Computed values

According to r²SCAN, Cs2PmTbO4 in P2/m (remark: 4f levels left out) has an energy above the convex hull of 8 meV atom⁻¹ and a ρ_calc of 6.81 g/cm³.
According to r²SCAN, Ca2Cs2O9Si3 in Pc has an energy above the convex hull of 0.0 meV atom⁻¹, a cohesive energy per atom of 5.82 eV per atom and a ρ_calc of 3.56 g/cm³.
At the r²SCAN level, CsGaO3Rb2 in C2/m shows an energy above the convex hull of 0.0 meV atom⁻¹, a cohesive energy per atom of 3.65 eV per atom and a ρ_calc of 4.73 g/cm³.
According to r²SCAN, F6OsRa in R-3m has an energy above the convex hull of 0.0 meV atom⁻¹, a cohesive energy per atom of 4.66 eV per atom, a ρ_calc of 7.06 g/cm³ and a formation enthalpy with spin-orbit coupling of -2.803 eV per atom.
At the r2SCAN+rVV10 level, vacancy-ordered double perovskite Cs2I6Ti shows an energy above the convex hull of 0.0 meV atom⁻¹, a cohesive energy per atom of 3.02 eV per atom, a ρ_calc of 4.79 g/cm³ and a formation enthalpy with spin-orbit coupling of -1.318 eV per atom.
At the r2SCAN+rVV10 level, Br4Na2Zn in Pnma shows an energy above the convex hull of 0.0 meV atom⁻¹, a cohesive energy per atom of 2.87 eV per atom and a ρ_calc of 3.56 g/cm³.
At the r²SCAN level, Ca2YAgS4 in P2/m shows an energy above the convex hull of 47 meV atom⁻¹, a cohesive energy per atom of 4.84 eV per atom and a ρ_calc of 3.78 g/cm³.
At the r²SCAN level, O12P3Sr2V in C2/c shows an energy above the convex hull of 100 meV atom⁻¹, a cohesive energy per atom of 5.61 eV per atom and a ρ_calc of 3.58 g/cm³.
According to r²SCAN, F11RbTc2 in Ibam has an energy above the convex hull of 0.0 meV atom⁻¹, a cohesive energy per atom of 4.10 eV per atom and a ρ_calc of 3.25 g/cm³.
At the r2SCAN+rVV10 level, C20H39N5O7 in P1 shows an energy above the convex hull of 129 meV atom⁻¹, a cohesive energy per atom of 4.41 eV per atom and a ρ_calc of 1.35 g/cm³.
According to r2SCAN+rVV10, Ga2SeTe2 in Imm2 has an energy above the convex hull of 17 meV atom⁻¹, a cohesive energy per atom of 3.23 eV per atom, a ρ_calc of 5.36 g/cm³ and a formation enthalpy with spin-orbit coupling of -0.468 eV per atom.
According to r2SCAN+U, GeWF6 in R-3 has an energy above the convex hull of 64 meV atom⁻¹ and a ρ_calc of 5.11 g/cm³.